Computed values

Zr₃Fe₇Co₂ [R3̄m] / r2SCAN / magnetic moment at the Co site 1.76 μ_B
Y₆RhIn₂ [P6̄2m] / r2SCAN / principal component of the electric field gradient at the rhodium site 15.4 ×10²¹ V/m² / asymmetry parameter of the electric field gradient at Rh 0.00 / principal component of the electric field gradient at the indium site 17.2 ×10²¹ V/m² / asymmetry parameter of the electric field gradient at In 0.00 / In NQCC (absolute value) 322 MHz / In NQR frequency ν_NQR (highest line) 53.6 MHz
Ag2HfIn [Fm-3m] / r2SCAN / G-modulus 27.0 GPa / elastic modulus (E) 75.4 GPa / Poisson ratio 0.40 / ρ 11.1 g/cm³ / hydrostatic bulk modulus 120 GPa / universal anisotropy index A^U 14
Gd3InO6 [Cmc21] / r2SCAN / average Gd vibrational frequency ωav 139 1/cm / average In vibrational frequency ωav 166 1/cm / average O vibrational frequency ωav 393 1/cm
Sr₆TaO₈ [Fm3̄m] / SOGGA / D(E) averaged from about 0.4 eV below to about 0.4 eV above EF 0.310 states/eV per atom
Ca₂N₂At [C2/c] / r2SCAN / density of states effective mass for electrons 3.6 m₀ / CB effective density of states at 300 K 1.7e+20 cm⁻³ / separation between the lowest conduction band and the next one of the same spin 0.16 eV / hole mass 2.2 m₀ / valence-band density-of-states effective mass 3.4 m₀ / 300 K effective density of valence-band states NV 1.6e+20 cm⁻³
Sr₆AuZn [I4/mmm] / r2SCAN / stiffness coefficient c11 31.4 GPa / stiffness coefficient c12 17.0 GPa / stiffness coefficient c13 10.7 GPa / stiffness coefficient c33 33.6 GPa / stiffness coefficient c44 11.2 GPa / stiffness coefficient c66 18.4 GPa
ScNbCo [C2/m] / r2SCAN / average volume of scandium atoms by Bader partitioning 11.8 Å³ / average volume of niobium atoms by Bader partitioning 19.3 Å³ / average volume of cobalt atoms by Bader partitioning 20.3 Å³
Hf₅ZrN₅ [C2/m] / r2SCANh / ρ 12.57 g/cm³ / decomposition energy ΔEd (compound minus competing phases) 63 meV per atom
Hf₆CoSn₂ [P6̄2m] / r2SCAN / plasma frequency 4.09 eV / Fermi velocity vF (rms) 4.56 ×10⁵ m/s / product of resistivity and mean free path 13.9 ×10⁻¹⁶ Ω m² / plasma frequency along the direction where it is lowest 1.87 eV / maximum Drude plasma frequency 6.57 eV / electrical resistivity times electron mean free path (ρ·λ) for transport along the best axis 5.51 ×10⁻¹⁶ Ω m²
VPd₇ [Fm3̄m] / optB86b-vdW / total magnetic moment per atom 0.17 μB/atom
C₁₀H₁₄MnN₄O₈ [P1̄] / r2SCAN+rVV10 / stiffness coefficient c24 -1.4 GPa / stiffness coefficient c25 -4.3 GPa / stiffness coefficient c26 -3.0 GPa / stiffness coefficient c34 -10.5 GPa / stiffness coefficient c35 -10.4 GPa / stiffness coefficient c36 4.1 GPa
K₅PuO₅ [C2/c] / r2SCAN+U / size of the spin moment per plutonium atom with spin-orbit interaction included 2.57 μ_B / net spin magnetisation including spin-orbit coupling 2.89 μB per formula unit
Tl2Ni3Se4 [Fmmm], at 300 K / r2SCAN / phonon thermal conductivity in the a direction inside one 100 nm grain 0.82 W m-1 K-1 / lattice thermal conductivity along the b axis within a single 100 nm grain 0.82 W m-1 K-1 / single-grain lattice thermal conductivity κl (c axis, 100 nm grain) 0.17 W m-1 K-1
PbCdSn₂Se₄ [C2/m], +1.5% (010) biaxial strain / HSE06 / theoretical bandgap 0.71 eV
monoclinic Cu₂SiS₃(010)/cubic BaSnO₃(110) interface, lattice match 2 / r2SCAN+rVV10 / separation work 1.48 J/m² / minimum distance across the interface d_min 1.59 Å / interface dipole potential 0.834 eV
CaGeF [R-3m] / r2SCAN / pressure derivative of the band gap -1.7 meV/GPa / theoretical dE_g/d ln V 0.11 eV / theoretical rate of change of the minimum vertical gap with the natural logarithm of volume -5.15 eV / hydrostatic bulk modulus 66.8 GPa
Sr₂OTe [P4/nmm], under 6 GPa pressure / PBEsol / hole effective mass (harmonic mean over directions) 0.572 m₀ / 50th-percentile optical transition energy 5.620 eV
CeCuMgS₃ [P2₁/m] / r2SCAN / principal component of the electric field gradient at the copper site 0.64 ×10²¹ V/m² / asymmetry parameter of the electric field gradient at Cu 0.14 / Cu NQCC (absolute value) 3.41 MHz / Cu NQR frequency ν_NQR (highest line) 1.71 MHz / principal component of the electric field gradient at the magnesium site -0.49 ×10²¹ V/m² / asymmetry parameter of the electric field gradient at Mg 0.38
NiH3 [Pm-3m] / r2SCAN / ρ 5.576 g/cm³ / mean nearest-neighbour distance 1.866 Å / a-axis lattice constant 2.639 Å / ⟨d⟩ from the Ni site to its 12 NNs 1.866 Å
LaRu₂Ge₂ [I4/mmm] / r2SCAN / electron-phonon coupling strength 0.25 / percentage of the electron-phonon coupling constant λ from the three lowest branches 34 % / SC transition temperature (Tc) 0.00 K / anisotropic superconducting transition temperature 0.00 K / Sommerfeld constant γ including the electron-phonon factor (1 + λ) 5.5 mJ/(K² mol of formula units) / spin-summed Fermi-level DOS 0.37 per eV per atom
HfCrSi [P4/nmm] / r2SCAN / product of resistivity and electron mean free path along the least favourable axis 52.0 ×10⁻¹⁶ Ω m²
HfSb [P2₁3] / r2SCAN / G-modulus 61 GPa / elastic modulus (E) 155 GPa
Ba₂Sr₅Bi₃O₂ [I4/mmm] / r2SCAN+rVV10 / electronic DOS at the Fermi energy 0.35 per eV per atom
ZnTe [P6₄22], -2.4% (112̄0) biaxial strain / HSE06 / perpendicular strain ε⊥ along the (112̄0) normal 1.964 %
NiAs-type MgSe [P6₃/mmc] / HSE06 / theoretical bandgap 3.37 eV [expt.: MgSe (zinc blende, F-43m): band gap 4.05 eV (300 K)]
Lu₃Co [Pnma] / r2SCAN / product of resistivity and electron mean free path along the least favourable axis 47.2 ×10⁻¹⁶ Ω m²
KMgTiCl₆ [C2/c] / HSE06 / theoretical bandgap 2.77 eV
rock-salt LiH(100) grown on orthorhombic Au₂O₃(110) / r2SCAN+rVV10 with HSE06 band edges / Ev(film) - Ev(substrate) -1.09 eV / Ec(film) - Ec(substrate) 0.37 eV
Zn₅Be₄Fe₃Si₆O₂₄ [P1] / PBEsol, Reuss's bound at 300 K / Reuss lower bound on the bulk modulus at T = 300 K from GGA-PBEsol 135.2 GPa
Sc₆SiTe₃S₂ [C2/m] / r2SCAN / ratio of absorption cross-section to particle volume for a small sphere suspended in water at wavelengths of 400 to 700 nm 17 μm²/μm³ / ratio of absorption cross-section to particle volume for a small sphere suspended in water at wavelengths of 700 to 1350 nm 10 μm²/μm³
WMo₅ [Cmmm] / r2SCAN / interband part of Im ε(ω) at a photon energy of 0.5 eV 20 / interband part of Im ε(ω) at a photon energy of 0.75 eV 21 / interband part of Im ε(ω) at a photon energy of 1 eV 21 / interband part of Im ε(ω) at a photon energy of 1.25 eV 18 / interband part of Im ε(ω) at a photon energy of 1.5 eV 21 / interband part of Im ε(ω) at a photon energy of 2 eV 31